Simulation summary

TiGe in P-6m2, No. 187 by r2SCAN (remark: another spin order may be lower) -> magnetic moment per formula unit 1.00 μB
Cs4Rb8Cu12V7SbO32 in R3m, No. 160 by r2SCAN -> total magnetic moment 0.00 μB per formula unit
BiGa7Si8O28 in P1, No. 1 by r2SCAN -> total spin moment 0.00 μB/formula unit
PtTe in P-3m1, No. 164 by r2SCAN+rVV10 -> total magnetic moment per formula unit 0.00 μB